Computed values

At the r²SCAN+rVV10 level, rhombohedral RbBiIn2I6 (R3) shows a number of 4p electrons per rubidium atom in filled states of 6.0, an occupied Rb 4p band center relative to the valence band maximum of -11.59 eV, a number of 6s electrons per bismuth atom in filled states of 2.0, an occupied Bi 6s band center relative to the valence band maximum of -11.49 eV, a number of 6p electrons per bismuth atom in filled states of 2.3 and a number of 5s electrons per indium atom in filled states of 1.9.
According to r²SCAN, LaAuGa (Pnma) has a number of 5d electrons per lanthanum atom in filled states of 2.1, a DOS-weighted average of E − EF over occupied La 5d states of -2.47 eV, a number of 4f electrons per lanthanum atom in filled states of 0.2, a DOS-weighted average of E − EF over occupied La 4f states of -1.73 eV, a number of 5d electrons per gold atom in filled states of 9.5 and a DOS-weighted average of E − EF over occupied Au 5d states of -4.88 eV.
According to r²SCAN, Cu2MgSiSe2S2 (C2) has a number of 3d electrons per copper atom in filled states of 9.8, an occupied Cu 3d band center relative to the valence band maximum of -1.68 eV, a number of 3p electrons per silicon atom in filled states of 2.2, a number of 4p electrons per selenium atom in filled states of 4.9, an occupied Se 4p band center relative to the valence band maximum of -3.57 eV and a number of 3p electrons per sulfur atom in filled states of 4.9.
According to r²SCAN, monoclinic Sr2Ir2GaSn3 (Cm) has a number of 5s electrons per tin atom in filled states of 1.5, a DOS-weighted average of E − EF over occupied Sn 5s states of -7.54 eV, a number of 5p electrons per tin atom in filled states of 2.9 and a DOS-weighted average of E − EF over occupied Sn 5p states of -3.00 eV.
At the r²SCAN level, BaSn(IO3)6 (R3) shows a number of 5p electrons per iodine atom in filled states of 2.2, an occupied I 5p band center relative to the valence band maximum of -5.00 eV, a number of 2p electrons per oxygen atom in filled states of 5.0 and an occupied O 2p band center relative to the valence band maximum of -2.27 eV.
At the r²SCAN+rVV10 level, monoclinic La4N2Te2Se (C2/m) shows a number of 5s electrons per tellurium atom in filled states of 1.7, an occupied Te 5s band center relative to the valence band maximum of -9.99 eV, a number of 5p electrons per tellurium atom in filled states of 4.6, an occupied Te 5p band center relative to the valence band maximum of -1.56 eV, a number of 4p electrons per selenium atom in filled states of 4.5 and an occupied Se 4p band center relative to the valence band maximum of -2.67 eV.
According to r²SCAN+rVV10, monoclinic NiSb2Se4 (C2/m) has a number of 3d electrons per nickel atom in filled states of 8.5, an occupied Ni 3d band center relative to the valence band maximum of -2.53 eV, a number of 5s electrons per antimony atom in filled states of 1.9, an occupied Sb 5s band center relative to the valence band maximum of -8.76 eV, a number of 5p electrons per antimony atom in filled states of 2.5 and a number of 4p electrons per selenium atom in filled states of 4.5.
At the r²SCAN level, cubic ZrNi4Rh (F-43m) shows a number of 4d electrons per zirconium atom in filled states of 3.1, a DOS-weighted average of E − EF over occupied Zr 4d states of -2.69 eV, a number of 3d electrons per nickel atom in filled states of 8.8, a DOS-weighted average of E − EF over occupied Ni 3d states of -2.04 eV, a number of 4d electrons per rhodium atom in filled states of 8.4 and a DOS-weighted average of E − EF over occupied Rh 4d states of -2.36 eV.
According to r²SCAN+U, monoclinic Sr2UAmO6 (P2_1/c) has a number of 6d electrons per uranium atom in filled states of 1.7, an occupied U 6d band center relative to the valence band maximum of -4.82 eV, a number of 5f electrons per uranium atom in filled states of 2.6, an occupied U 5f band center relative to the valence band maximum of -2.40 eV, a number of 6d electrons per americium atom in filled states of 1.2 and an occupied Am 6d band center relative to the valence band maximum of -4.39 eV.
At the r²SCAN level, Ti6VAl3 (P21/m) shows a number of 3d electrons per titanium atom in filled states of 3.0, a DOS-weighted average of E − EF over occupied Ti 3d states of -1.37 eV, a number of 3d electrons per vanadium atom in filled states of 3.8, a DOS-weighted average of E − EF over occupied V 3d states of -1.62 eV, a number of 3p electrons per aluminum atom in filled states of 2.5 and a DOS-weighted average of E − EF over occupied Al 3p states of -2.64 eV.
According to r²SCAN, LaPd6As4 (P-6m2) has a number of 5d electrons per lanthanum atom in filled states of 2.2, a DOS-weighted average of E − EF over occupied La 5d states of -3.11 eV, a number of 4f electrons per lanthanum atom in filled states of 0.2, a DOS-weighted average of E − EF over occupied La 4f states of -2.40 eV, a number of 4d electrons per palladium atom in filled states of 9.2 and a DOS-weighted average of E − EF over occupied Pd 4d states of -3.43 eV.
According to r²SCAN+rVV10, C18H20CuN6O8 (P-1) has a number of 2p electrons per nitrogen atom in filled states of 3.3, an occupied N 2p band center relative to the valence band maximum of -5.55 eV, a number of 1s electrons per hydrogen atom in filled states of 0.6 and an occupied H 1s band center relative to the valence band maximum of -7.01 eV.
According to r²SCAN, tetragonal VMnIrGa (I-4m2) has a number of 4s electrons per gallium atom in filled states of 1.2, a DOS-weighted average of E − EF over occupied Ga 4s states of -7.78 eV, a number of 4p electrons per gallium atom in filled states of 2.7 and a DOS-weighted average of E − EF over occupied Ga 4p states of -3.90 eV.
At the r²SCAN level, rhombohedral Ti3NbS6 (R-3) shows a number of 3d electrons per titanium atom in filled states of 2.8, a DOS-weighted average of E − EF over occupied Ti 3d states of -3.19 eV, a number of 4d electrons per niobium atom in filled states of 4.1, a number of 3p electrons per sulfur atom in filled states of 4.6 and a DOS-weighted average of E − EF over occupied S 3p states of -4.27 eV.
At the r²SCAN+rVV10 level, Ba2Sr2Bi2Se (I4/mmm) shows a number of 5p electrons per barium atom in filled states of 6.0, an occupied Ba 5p band center relative to the valence band maximum of -14.15 eV, a number of 6s electrons per bismuth atom in filled states of 1.9, an occupied Bi 6s band center relative to the valence band maximum of -9.54 eV, a number of 6p electrons per bismuth atom in filled states of 4.9 and an occupied Bi 6p band center relative to the valence band maximum of -1.00 eV.
According to r²SCAN+rVV10, triclinic C16H13IN2S (P-1) has a number of 3p electrons per sulfur atom in filled states of 3.8, an occupied S 3p band center relative to the valence band maximum of -3.74 eV, a number of 5p electrons per iodine atom in filled states of 5.7 and an occupied I 5p band center relative to the valence band maximum of -0.19 eV.